DFT results

According to LDA, ZrNb2V3Ir2 [C2] (remark: doubtful: it includes the strain energy of another functional's geometry) has an enthalpy of mixing ΔH_mix from the P-4m2 end members ZrNb5Ir2 and ZrV5Ir2 of 13.47 meV atom⁻¹.